DFT results

BaPt(BO3)2 (R-3)
functional: r2SCAN meta-GGA
Ba 5p orbital occupancy per atom: 5.9
DOS-weighted average of E − E_VBM over occupied Ba 5p states: -10.92 eV
Pt 5d orbital occupancy per atom: 7.7
DOS-weighted average of E − E_VBM over occupied Pt 5d states: -3.30 eV
B 2p orbital occupancy per atom: 1.0
DOS-weighted average of E − E_VBM over occupied B 2p states: -5.13 eV

Ni₂AgIn₂ (P4/mbm)
functional: r2SCAN meta-GGA
interband contribution to ε2 at 3 eV: 14
interband contribution to ε2 at 5 eV: 8.0